First-principles data

1. In0.1875Al0.8125As0.75P0.25/InxGa1−xAs (x = 0.125) interface grown on GaAs(110): HSE06 with spin–orbit coupling barrier height for electrons going from In0.1875Al0.8125As0.75P0.25 to In0.125Ga0.875As -0.243 eV, barrier height for holes going from In0.1875Al0.8125As0.75P0.25 to In0.125Ga0.875As -0.574 eV, calculated band gap Eg of In0.1875Al0.8125As0.75P0.25 1.925 eV, calculated band gap Eg of In0.125Ga0.875As 1.108 eV
2. α-Hf2O(PO4)2, at 300 kelvin: r2SCAN median speed of the phonons responsible for heat conduction along the hardest heat-flow direction 1.6 km s⁻¹, median phonon lifetime (heat-carrying modes, minimum-κ direction) 19 ps
3. SnBi2Te (space group P4/nmm): r²SCAN+rVV10 formation enthalpy -0.10 eV/atom
4. triclinic K2GaNp3O12 (space group P-1): r²SCAN+U formation enthalpy -2.56 eV/atom
5. monoclinic C12H11ClO (space group Cc): r²SCAN+rVV10 average Bader charge of C 0.07 e, average Bader charge of H 0.05 e, average Bader charge of O -1.20 e, average Bader charge of Cl -0.26 e
6. monoclinic NaLiBe2F6 (space group C2/c): r²SCAN shifted to the HSE06 gap long-wavelength refractive index 1.32, high-frequency relative permittivity 1.75, RI at 589 nm 1.33, zero-frequency electronic birefringence Δn(0) 0.005, birefringence at 589 nm 0.005, Abbe number Vd 140
7. hexagonal YNiIn (space group P-62m), (10-10) surface, 6.4 Å thick film: r²SCAN+rVV10 E_vac − EF 3.07 eV
8. amorphous Al53La38Zr9 oxide: r²SCAN+rVV10 (remark: a learned potential made the glass) material density 4.79 g cm⁻³
9. tetragonal CaY3Ag4 (space group P4/mmm): r2SCAN σ_abs/V for a small spherical nanoparticle in water at λ = 400–700 nm 38 μm²/μm³, σ_abs/V for a small spherical nanoparticle in water at λ = 700–1350 nm 6.5 μm²/μm³
10. cubic Co13Ni16 (space group I-43m): r2SCAN formation enthalpy 0.06 eV/atom
11. AgGaS2(101) (I-42d)/MgGeP2(101) (I-42d), coincidence cell 2: r²SCAN+rVV10 with HSE06 band edges (remark: this method missed its lab check) barrier height for holes going from AgGaS2 to MgGeP2 -0.47 eV
12. monoclinic PbCdGeO5 (space group C2/c): r2SCAN valence-band hole effective mass at an angle of 4° to a 2.9 m_e, hole effective mass at 4° from the normal to the ab plane 4.3 m_e, hole effective mass along [010] 16 m_e
13. rhombohedral La2O3 (space group R-3): r2SCAN Pugh's ductility index (B/G) 2.03, speed of longitudinal sound waves 5.15 km s⁻¹, speed of sound (transverse waves) 2.81 km s⁻¹, mean sound velocity vm 3.13 km s⁻¹, TD 350 K, amorphous limit of the lattice thermal conductivity 0.84 W m-1 K-1; vs expt.: La2O3 (P-3m1): Debye temperature = 433 K
14. monoclinic Sn2P2Se6 (space group P21/c): r²SCAN+rVV10 shear modulus μ 14.7 GPa, E 37.0 GPa, transverse contraction ratio 0.26, D_calc 4.97 g cm⁻³, inverse volume compressibility 24.9 GPa, Ranganathan–Ostoja-Starzewski anisotropy index 1.5; vs expt.: density = 5.056 g/cm³ (single crystal, calculated from X-ray cell)
15. cubic SrPt4Ge12 (space group Im-3): r2SCAN imaginary part of the interband dielectric function at 0.5 eV 135, imaginary part of the interband dielectric function at 0.75 eV 73, imaginary part of the interband dielectric function at 1 eV 59, imaginary part of the interband dielectric function at 1.25 eV 30, imaginary part of the interband dielectric function at 1.5 eV 14, imaginary part of the interband dielectric function at 2 eV 12
16. tetragonal NbCrPt2 (space group P4/mmm): r2SCAN CIELAB lightness 81, CIELAB a* -1, CIELAB yellow-blue coordinate b* 0.00, chroma (C*ab) 1